First-principles data

Rb2BaPbBr6 (P21/c, no. 14); r²SCAN+rVV10; Ba quadrupolar coupling constant C_Q (absolute value) 8.86 MHz; highest Ba NQR frequency 4.72 MHz; main component V_zz of the EFG tensor at Pb 3.32 ×10²¹ V/m²; asymmetry parameter η of the Pb EFG tensor 0.49
ScTiAu4Al2 (P4/mmm, no. 123); r2SCAN meta-GGA; Ti quadrupolar coupling constant C_Q (absolute value) 1.48 MHz; highest Ti NQR frequency 0.317 MHz
SrCu2Al3 (Cmcm, no. 63); r2SCAN meta-GGA; Cu quadrupolar coupling constant C_Q (absolute value) 10.1 MHz; highest Cu NQR frequency 5.22 MHz
CaHfCu4Al2 (P-6m2, no. 187); r2SCAN meta-GGA; Hf quadrupolar coupling constant C_Q (absolute value) 1018 MHz; highest Hf NQR frequency 218 MHz; main component V_zz of the EFG tensor at Al 3.86 ×10²¹ V/m²; asymmetry parameter η of the Al EFG tensor 0.00; Al quadrupolar coupling constant C_Q (absolute value) 13.7 MHz; highest Al NQR frequency 4.10 MHz
CuScSnSe3 (P21/m, no. 11); r2SCAN meta-GGA; Sc quadrupolar coupling constant C_Q (absolute value) 6.04 MHz; highest Sc NQR frequency 1.28 MHz; main component V_zz of the EFG tensor at Sn -3.14 ×10²¹ V/m²; asymmetry parameter η of the Sn EFG tensor 0.88
CuAs2O6 (C2/c, no. 15); r²SCAN+U; As quadrupolar coupling constant C_Q (absolute value) 115 MHz; highest As NQR frequency 59.5 MHz
Rb2PuTa2O7 (I4/mmm, no. 139); r²SCAN+U; Ta quadrupolar coupling constant C_Q (absolute value) 1559 MHz; highest Ta NQR frequency 333 MHz
LaBiO2S (P21/m, no. 11); r2SCAN meta-GGA; Bi quadrupolar coupling constant C_Q (absolute value) 253 MHz; highest Bi NQR frequency 39.6 MHz; main component V_zz of the EFG tensor at S -1.42 ×10²¹ V/m²; asymmetry parameter η of the S EFG tensor 0.69; S quadrupolar coupling constant C_Q (absolute value) 2.38 MHz; highest S NQR frequency 1.28 MHz
ZnNbF6 (P-1); r2SCAN meta-GGA; Nb quadrupolar coupling constant C_Q (absolute value) 91.2 MHz; highest Nb NQR frequency 14.2 MHz
Bi2CuSbS5 (Cmc21, no. 36); r2SCAN meta-GGA; Sb quadrupolar coupling constant C_Q (absolute value) 157 MHz; highest Sb NQR frequency 47.0 MHz
Ca3LaGa4 (P4/mmm, no. 123); r2SCAN meta-GGA; Ga quadrupolar coupling constant C_Q (absolute value) 4.08 MHz; highest Ga NQR frequency 2.06 MHz
Na3Ca3OsO8 (R-3m, no. 166); r2SCAN meta-GGA; Ca quadrupolar coupling constant C_Q (absolute value) 6.00 MHz; highest Ca NQR frequency 1.20 MHz
CaMgCu17 (R3m); r2SCAN meta-GGA; Mg quadrupolar coupling constant C_Q (absolute value) 2.11 MHz; highest Mg NQR frequency 0.633 MHz
CoN2Se2 (C2/m); r²SCAN+rVV10; N quadrupolar coupling constant C_Q (absolute value) 5.67 MHz; highest N NQR frequency 4.26 MHz; main component V_zz of the EFG tensor at Se -19.4 ×10²¹ V/m²; asymmetry parameter η of the Se EFG tensor 0.01
ZrTiRh (Imma, no. 74); r2SCAN meta-GGA; Ti quadrupolar coupling constant C_Q (absolute value) 14.2 MHz; highest Ti NQR frequency 2.96 MHz; main component V_zz of the EFG tensor at Rh -8.96 ×10²¹ V/m²; asymmetry parameter η of the Rh EFG tensor 0.43
CrCmO4Cl (C2/m, no. 12); r2SCAN meta-GGA; Cl quadrupolar coupling constant C_Q (absolute value) 8.18 MHz; highest Cl NQR frequency 4.18 MHz
MnFe3Co4 (P4/mmm, no. 123); r2SCAN meta-GGA; Co quadrupolar coupling constant C_Q (absolute value) 7.51 MHz; highest Co NQR frequency 1.45 MHz
NaDy(SO4)2·H2O (P3121); r2SCAN meta-GGA; H quadrupolar coupling constant C_Q (absolute value) 0.290 MHz; highest H NQR frequency 0.226 MHz; main component V_zz of the EFG tensor at S -0.43 ×10²¹ V/m²; asymmetry parameter η of the S EFG tensor 0.80; S quadrupolar coupling constant C_Q (absolute value) 0.724 MHz; highest S NQR frequency 0.399 MHz
BaIn3Bi3 (R-3); r²SCAN+rVV10; In quadrupolar coupling constant C_Q (absolute value) 114 MHz; highest In NQR frequency 18.2 MHz; main component V_zz of the EFG tensor at Bi -28.7 ×10²¹ V/m²; asymmetry parameter η of the Bi EFG tensor 0.85; Bi quadrupolar coupling constant C_Q (absolute value) 293 MHz; highest Bi NQR frequency 45.9 MHz
C14H15BrO (P21); r²SCAN+rVV10; Br quadrupolar coupling constant C_Q (absolute value) 552 MHz; highest Br NQR frequency 276 MHz
BaCaBiAmO6 (P-1, no. 2); r2SCAN meta-GGA; Ca quadrupolar coupling constant C_Q (absolute value) 4.73 MHz; highest Ca NQR frequency 1.01 MHz
LiBaBS3 (P21/c); r2SCAN meta-GGA; Ba quadrupolar coupling constant C_Q (absolute value) 14.5 MHz; highest Ba NQR frequency 8.03 MHz; main component V_zz of the EFG tensor at B 2.41 ×10²¹ V/m²; asymmetry parameter η of the B EFG tensor 0.15; B quadrupolar coupling constant C_Q (absolute value) 2.37 MHz; highest B NQR frequency 1.19 MHz
Co(IO3)2·4H2O (P21/c, no. 14); r²SCAN+rVV10; I quadrupolar coupling constant C_Q (absolute value) 919 MHz; highest I NQR frequency 275 MHz
V2CrPd6 (Fmmm); r2SCAN meta-GGA; Cr quadrupolar coupling constant C_Q (absolute value) 2.67 MHz; highest Cr NQR frequency 1.34 MHz